Calculations on KCuO (space group No. 63) with DFT (r2SCAN) yield a unit cell volume (Z = 4) of 254.9 Å³ and a volume per atom of 21.24 Å³.
With r²SCAN+rVV10, we obtain for Pd5CdAs (space group No. 123) a unit cell volume (7 atoms) of 111.4 Å³ and a volume per atom of 15.92 Å³.
With PET-OMat-S (machine-learned potential), we obtain for ZnGa2S2TeSe (space group No. 1) a unit cell volume (Z = 1) of 175.2 Å³.
With DFT (r2SCAN), we obtain for Sc4V2Sn3C3 (space group No. 15) a unit cell volume of 780.5 Å³ and a number of atoms in the cell of 48.
Calculations on U2OsC3 (space group No. 71) with DFT (r2SCAN) yield a unit cell volume of 164.3 Å³ and a number of atoms in the cell of 12.
Calculations on TiAu2Sn (space group No. 123) with r²SCAN-L yield a unit cell volume of 74.47 Å³, a number of atoms in the cell of 4 and a volume per atom of 18.62 Å³.
Calculations on Co3Cu (space group No. 139) with MACE-MPA-0 (machine-learned potential) yield a unit cell volume (8 atoms) of 89.57 Å³.
With r²SCAN+U+rVV10, we obtain for MnTiO3-II a unit cell volume (hexagonal axes, 30 atoms) of 320.1 Å³.
Calculations on B2 PdCu with DFT (PBEsol) yield a unit cell volume (2 atoms) of 25.98 Å³.
Calculations on Hg2Cd3Se3Te2 (space group Cm) with Stillinger-Weber (force field) yield a unit cell volume of 603.0 Å³ and a number of formula units Z of 2.
Calculations on Hf2Zr3C5 (space group No. 166) with DFT (PBEsol) yield a unit cell volume (hexagonal axes, 30 atoms) of 375.8 Å³.
With DFT (PBEsol), we obtain for Hf2VMo2 (space group R-3m) a unit cell volume (hexagonal axes, 15 atoms) of 252.5 Å³ and a volume per atom of 16.83 Å³.
Calculations on Au5Cd8 (space group I-43m) with DFT (r2SCAN) yield a unit cell volume of 1000 Å³ and a number of formula units Z of 4.
Calculations on CuGaSeTe (space group No. 9) with DFT (PBE) yield a unit cell volume of 406.7 Å³ and a number of formula units Z of 4.
With SOGGA, we obtain for CuSc2CrO6 (space group No. 12) (remark: doubtful) a unit cell volume of 211.2 Å³ and a number of formula units Z of 2.
With MACE-MPA-0 (machine-learned potential), we obtain for RuNiCuAl2 (space group No. 107) a unit cell volume of 130.1 Å³ and a number of atoms in the cell of 10.
With hybrid DFT (HSE06), we obtain for YPd5Ge (space group No. 123) a unit cell volume of 117.3 Å³ and a number of atoms in the cell of 7.
With DFT (PBEsol), we obtain for ZrIr2Si (space group No. 63) a unit cell volume of 244.7 Å³ and a number of formula units Z of 4.
Calculations on HgBe2S3 (space group Fdd2) with r²SCAN+rVV10 yield a unit cell volume of 1672 Å³, a number of atoms in the cell of 96 and a volume per atom of 17.42 Å³.
With DFT (r2SCAN), we obtain for TiMo2 (space group No. 139) a unit cell volume of 94.14 Å³ and a number of formula units Z of 2.
With DFT (PBEsol), we obtain for RuNi3Si8 (space group No. 65) a unit cell volume of 323.0 Å³ and a number of atoms in the cell of 24.
Calculations on inverse spinel CuCo2O4 (space group No. 74) with r²SCAN+U yield a unit cell volume of 273.8 Å³ and a number of atoms in the cell of 28.
With DFT (r2SCAN), we obtain for Mg2Al2S5 (space group No. 164) a unit cell volume of 182.8 Å³ and a number of atoms in the cell of 9.
Calculations on skutterudite KCo4Sb12 with DFT (PBE) yield a unit cell volume of 779.3 Å³ and a number of formula units Z of 2.
Calculations on Ba8O7 (space group No. 225) with DFT (LDA) yield a unit cell volume of 1285 Å³ and a number of atoms in the cell of 60.
With DFT (r2SCAN), we obtain for V2CuNi5 (space group No. 65) a unit cell volume of 176.4 Å³ and a number of atoms in the cell of 16.
Calculations on RhCo7 (space group No. 187) with DFT (r2SCAN) yield a unit cell volume (8 atoms) of 89.34 Å³.
Calculations on CsO3Br (space group No. 160) with DFT (r2SCAN) yield a unit cell volume (hexagonal axes, Z = 3) of 301.0 Å³.
With MS2, we obtain for rock-salt YN (space group Fm-3m) a unit cell volume (8 atoms) of 116.6 Å³.
With DFT (PBEsol), we obtain for TiNb4 (space group No. 69) a unit cell volume of 345.4 Å³ and a number of formula units Z of 4.
With mBEEF, we obtain for Co2Pd2Cu (space group No. 107) a unit cell volume (10 atoms) of 126.7 Å³.
With hybrid DFT (HSE06), we obtain for CaMg5GaSn (space group C2/c) a unit cell volume of 788.4 Å³ and a number of formula units Z of 4.